compound; symmetry; functional; volume after relaxation with a machine learning potential [Å³ per atom]; MLIP formation energy (MLIP-relaxed structures) [eV per atom]; ML-potential decomposition energy (negative if stable, all structures relaxed with the same potential) [meV atom⁻¹]
LaCrN2; P4/mmm; the learned potential PET-OMATPES, at its own relaxed structure and not DFT's; 13.30; -1.125; 87